| formula | space group | system | method | remark | result |
|---|---|---|---|---|---|
| Rb2LiRhBr6 | P-3m1, #164 | +1% uniaxial strain along [11-20] | DFT-r2SCAN | - | strain energy per atom 0.224 meV/atom; tension-positive uniaxial stress 0.234 GPa |
| a-SiO2/largely crystalline HfO2 with a layer of (Ce,Mg)O_x, Ce:Mg = 50:50 | - | - | DFT-r2SCAN | a learned potential made the glass | threshold voltage shift -0.422 V; increase in stack thickness 2.214 Å; ΔE per cation vs. crystalline oxide 0.293 eV |
| Hg3Zn2CdS3Se3 | Cm, #8 | - | DFT-PBEsol | - | heat of formation -0.41 eV per atom |
| Sr4PBiO | I4mm, #107 | - | DFT-PBEsol | - | effective mass of electrons 0.23 m_e |